Calculated properties

DFT-r2SCAN predicts that Y₂Pd₄In₃ (Cmce, no. 64) has an yttrium 4d density of states at the Fermi energy per eV per yttrium atom of 0.75, a palladium 4d density of states at the Fermi energy per eV per palladium atom of 0.22, an indium 5s density of states at the Fermi energy per eV per indium atom of 0.055 and an indium 5p density of states at the Fermi energy per eV per indium atom of 0.48.
DFT-r2SCAN gives ScHf₂Al₂ (P4/mbm, no. 127) a scandium 3d density of states at the Fermi energy per eV per scandium atom of 1.32, a hafnium 5d density of states at the Fermi energy per eV per hafnium atom of 1.17 and an aluminum 3p density of states at the Fermi energy per eV per aluminum atom of 0.18.
DFT-r2SCAN predicts that Y₃IrC₄ (C2/m, no. 12) has an yttrium 4d density of states at the Fermi energy per eV per yttrium atom of 0.38, an iridium 5d density of states at the Fermi energy per eV per iridium atom of 0.13 and a carbon 2p density of states at the Fermi energy per eV per carbon atom of 0.11.
DFT-r2SCAN predicts that Cu2MgO4 (Imma) has a copper 3d density of states at the Fermi energy per eV per copper atom of 0.48 and an oxygen 2p density of states at the Fermi energy per eV per oxygen atom of 0.32.
DFT-r2SCAN gives Sc3PTe2 (C2/c) a scandium 3d density of states at the Fermi energy per eV per scandium atom of 1.06, a phosphorus 3p density of states at the Fermi energy per eV per phosphorus atom of 0.050, a tellurium 5s density of states at the Fermi energy per eV per tellurium atom of 0.005 and a tellurium 5p density of states at the Fermi energy per eV per tellurium atom of 0.068.
DFT-r2SCAN gives Lu₃Pt (Pnma, no. 62) a lutetium 5d density of states at the Fermi energy per eV per lutetium atom of 0.96, a lutetium 4f density of states at the Fermi energy per eV per lutetium atom of 0.003 and a platinum 5d density of states at the Fermi energy per eV per platinum atom of 0.16.
DFT-r2SCAN predicts that Zr₂Nb₂Ru (I4/mmm, no. 139) has a zirconium 4d density of states at the Fermi energy per eV per zirconium atom of 0.75, a niobium 4d density of states at the Fermi energy per eV per niobium atom of 1.03 and a ruthenium 4d density of states at the Fermi energy per eV per ruthenium atom of 0.41.
DFT-r2SCAN predicts that Sc₆ZrSn (P4/mmm, no. 123) has a scandium 3d density of states at the Fermi energy per eV per scandium atom of 0.81, a zirconium 4d density of states at the Fermi energy per eV per zirconium atom of 1.02, a tin 5s density of states at the Fermi energy per eV per tin atom of 0.020 and a tin 5p density of states at the Fermi energy per eV per tin atom of 0.25.
DFT-r2SCAN predicts that Cu₅Sb (Cmmm, no. 65) has a copper 3d density of states at the Fermi energy per eV per copper atom of 0.10, an antimony 5s density of states at the Fermi energy per eV per antimony atom of 0.054 and an antimony 5p density of states at the Fermi energy per eV per antimony atom of 0.54.
DFT-r2SCAN predicts that Sr₄CaAl₉ (R3̄m, no. 166) has a strontium 4d density of states at the Fermi energy per eV per strontium atom of 0.47, a calcium 3d density of states at the Fermi energy per eV per calcium atom of 0.31 and an aluminum 3p density of states at the Fermi energy per eV per aluminum atom of 0.35.
DFT-r2SCAN gives EuPtIn (Pnma) a europium 5d density of states at the Fermi energy per eV per europium atom of 0.52, a europium 4f density of states at the Fermi energy per eV per europium atom of 1.01, a platinum 5d density of states at the Fermi energy per eV per platinum atom of 0.24, an indium 5s density of states at the Fermi energy per eV per indium atom of 0.055 and an indium 5p density of states at the Fermi energy per eV per indium atom of 0.58.
DFT-r2SCAN gives La2Ir4Ga3Sn (P-4m2) a lanthanum 5d density of states at the Fermi energy per eV per lanthanum atom of 0.57, a lanthanum 4f density of states at the Fermi energy per eV per lanthanum atom of 0.093, an iridium 5d density of states at the Fermi energy per eV per iridium atom of 0.40, a gallium 4s density of states at the Fermi energy per eV per gallium atom of 0.056, a gallium 4p density of states at the Fermi energy per eV per gallium atom of 0.32 and a tin 5s density of states at the Fermi energy per eV per tin atom of 0.046.
DFT-r2SCAN gives Ca₂YRh₄Sb₃ (P4̄m2, no. 115) a calcium 3d density of states at the Fermi energy per eV per calcium atom of 0.27, an yttrium 4d density of states at the Fermi energy per eV per yttrium atom of 0.45, a rhodium 4d density of states at the Fermi energy per eV per rhodium atom of 0.43, an antimony 5s density of states at the Fermi energy per eV per antimony atom of 0.028 and an antimony 5p density of states at the Fermi energy per eV per antimony atom of 0.34.
DFT-r2SCAN gives Sr12Cu5In (Immm) a strontium 4d density of states at the Fermi energy per eV per strontium atom of 0.66, a copper 3d density of states at the Fermi energy per eV per copper atom of 0.035, an indium 5s density of states at the Fermi energy per eV per indium atom of 0.004 and an indium 5p density of states at the Fermi energy per eV per indium atom of 1.15.
DFT-r2SCAN predicts that MgMnRhCu (I4̄m2, no. 119) has a manganese 3d density of states at the Fermi energy per eV per manganese atom of 0.18, a rhodium 4d density of states at the Fermi energy per eV per rhodium atom of 0.20 and a copper 3d density of states at the Fermi energy per eV per copper atom of 0.056.
DFT-r2SCAN predicts that Nb₂CrPd₉ (P4/mmm, no. 123) has a niobium 4d density of states at the Fermi energy per eV per niobium atom of 0.64, a chromium 3d density of states at the Fermi energy per eV per chromium atom of 0.66 and a palladium 4d density of states at the Fermi energy per eV per palladium atom of 0.10.
DFT-r2SCAN predicts that La₃Co₂Sn₄ (C2/m, no. 12) has a lanthanum 5d density of states at the Fermi energy per eV per lanthanum atom of 0.64, a lanthanum 4f density of states at the Fermi energy per eV per lanthanum atom of 0.069, a cobalt 3d density of states at the Fermi energy per eV per cobalt atom of 0.62, a tin 5s density of states at the Fermi energy per eV per tin atom of 0.016 and a tin 5p density of states at the Fermi energy per eV per tin atom of 0.23.
DFT-r2SCAN gives Sr₂PdCu₃Ga₄ (P4̄m2, no. 115) a strontium 4d density of states at the Fermi energy per eV per strontium atom of 0.53, a palladium 4d density of states at the Fermi energy per eV per palladium atom of 0.25, a copper 3d density of states at the Fermi energy per eV per copper atom of 0.12, a gallium 4s density of states at the Fermi energy per eV per gallium atom of 0.051 and a gallium 4p density of states at the Fermi energy per eV per gallium atom of 0.64.
r2SCAN+rVV10 gives Ag₂AsTeS₄ (P1, no. 1) a silver 4d density of states at the Fermi energy per eV per silver atom of 0.17, an arsenic 4s density of states at the Fermi energy per eV per arsenic atom of 0.022, an arsenic 4p density of states at the Fermi energy per eV per arsenic atom of 0.075, a tellurium 5s density of states at the Fermi energy per eV per tellurium atom of 0.014, a tellurium 5p density of states at the Fermi energy per eV per tellurium atom of 0.35 and a sulfur 3p density of states at the Fermi energy per eV per sulfur atom of 0.25.
DFT-r2SCAN predicts that Y₂PdAuGa₄ (Amm2, no. 38) has an yttrium 4d density of states at the Fermi energy per eV per yttrium atom of 0.47, a palladium 4d density of states at the Fermi energy per eV per palladium atom of 0.12, a gold 5d density of states at the Fermi energy per eV per gold atom of 0.064, a gallium 4s density of states at the Fermi energy per eV per gallium atom of 0.021 and a gallium 4p density of states at the Fermi energy per eV per gallium atom of 0.16.
DFT-r2SCAN gives YMgAl₄ (P3̄m1, no. 164) an yttrium 4d density of states at the Fermi energy per eV per yttrium atom of 0.77 and an aluminum 3p density of states at the Fermi energy per eV per aluminum atom of 0.24.
DFT-r2SCAN gives La₆Cu₅Ga (Cmmm, no. 65) a lanthanum 5d density of states at the Fermi energy per eV per lanthanum atom of 0.94, a lanthanum 4f density of states at the Fermi energy per eV per lanthanum atom of 0.11, a copper 3d density of states at the Fermi energy per eV per copper atom of 0.12, a gallium 4s density of states at the Fermi energy per eV per gallium atom of 0.039 and a gallium 4p density of states at the Fermi energy per eV per gallium atom of 0.36.
r2SCAN+rVV10 predicts that Mn₂SnTe₄ (Pnma, no. 62) has a manganese 3d density of states at the Fermi energy per eV per manganese atom of 0.033, a tin 5s density of states at the Fermi energy per eV per tin atom of 0.057, a tin 5p density of states at the Fermi energy per eV per tin atom of 0.005, a tellurium 5s density of states at the Fermi energy per eV per tellurium atom of 0.001 and a tellurium 5p density of states at the Fermi energy per eV per tellurium atom of 0.066.
r2SCAN+rVV10 gives RbPdSe (C2/m) a palladium 4d density of states at the Fermi energy per eV per palladium atom of 0.32 and a selenium 4p density of states at the Fermi energy per eV per selenium atom of 0.36.
DFT-r2SCAN predicts that Mg₂AgAl (Cmcm, no. 63) has a silver 4d density of states at the Fermi energy per eV per silver atom of 0.036 and an aluminum 3p density of states at the Fermi energy per eV per aluminum atom of 0.38.
DFT-r2SCAN predicts that PdCu₁₄Al (Amm2, no. 38) has a palladium 4d density of states at the Fermi energy per eV per palladium atom of 0.21, a copper 3d density of states at the Fermi energy per eV per copper atom of 0.097 and an aluminum 3p density of states at the Fermi energy per eV per aluminum atom of 0.51.
DFT-r2SCAN gives La₃Fe₁₃B₂ (P6/mmm, no. 191) a lanthanum 5d density of states at the Fermi energy per eV per lanthanum atom of 0.34, a lanthanum 4f density of states at the Fermi energy per eV per lanthanum atom of 0.066, an iron 3d density of states at the Fermi energy per eV per iron atom of 0.57 and a boron 2p density of states at the Fermi energy per eV per boron atom of 0.22.
DFT-r2SCAN gives MgAu₈Al₂ (P1̄, no. 2) a gold 5d density of states at the Fermi energy per eV per gold atom of 0.057 and an aluminum 3p density of states at the Fermi energy per eV per aluminum atom of 0.30.
DFT-r2SCAN predicts that AgGaAl (I4mm, no. 107) has a silver 4d density of states at the Fermi energy per eV per silver atom of 0.065, a gallium 4s density of states at the Fermi energy per eV per gallium atom of 0.13, a gallium 4p density of states at the Fermi energy per eV per gallium atom of 0.31 and an aluminum 3p density of states at the Fermi energy per eV per aluminum atom of 0.28.
DFT-r2SCAN predicts that Sr₅Cu₂In (I4/mcm, no. 140) has a strontium 4d density of states at the Fermi energy per eV per strontium atom of 0.54, a copper 3d density of states at the Fermi energy per eV per copper atom of 0.041, an indium 5s density of states at the Fermi energy per eV per indium atom of 0.017 and an indium 5p density of states at the Fermi energy per eV per indium atom of 0.96.
DFT-r2SCAN predicts that La2Pd3PtAl2 (P3m1) has a lanthanum 5d density of states at the Fermi energy per eV per lanthanum atom of 0.60, a lanthanum 4f density of states at the Fermi energy per eV per lanthanum atom of 0.091, a palladium 4d density of states at the Fermi energy per eV per palladium atom of 0.14, a platinum 5d density of states at the Fermi energy per eV per platinum atom of 0.16 and an aluminum 3p density of states at the Fermi energy per eV per aluminum atom of 0.61.
DFT-r2SCAN gives Ir₂FeSi (P4/mmm, no. 123) an iridium 5d density of states at the Fermi energy per eV per iridium atom of 0.20, an iron 3d density of states at the Fermi energy per eV per iron atom of 0.60 and a silicon 3p density of states at the Fermi energy per eV per silicon atom of 0.083.